When Ni3AuN [Cmmm] is calculated with r²SCAN, the interband ε2 (3 eV) is 12 and the interband ε2 (5 eV) is 8.9. We ran SCAN on HfTi2PdNi3P4 [Pm, monoclinic] (+1% biaxial strain in the (001) plane) and found that its density of states within about 0.4 eV of the Fermi level is 0.343 states/eV per atom. When BeHg4Se5 [I-4, tetragonal] is calculated with HSE06, the calculated smallest direct gap is 0.593 eV. We ran PBEsol on wurtzite cadmium selenide (+0.5% biaxial strain in the (10-10) plane) and found that its lowest optical phonon at the zone centre (negative if imaginary) is 31.47 cm⁻¹, its mean lattice thermal conductivity at 300 K is 7.501 W/(m K), its lattice thermal conductivity across the c axis at 300 K is 7.247 W/(m K), its lattice thermal conductivity along the c axis at 300 K is 8.009 W/(m K) and its mean lattice thermal conductivity at 300 K with a single isotope of each element is 7.682 W/(m K). As measured, unstrained CdSe (hexagonal, point group 6mm, P63mc) has a thermal conductivity of 6.2 W/(m K) (single crystal, in the basal plane, 293 K) and a thermal conductivity of 6.9 W/(m K) (single crystal, along c, 293 K). As measured, unstrained CdSe (wurtzite, P63mc) has a thermal conductivity of 0.09 W/(cm K), or 9 W/(m K) (300 K).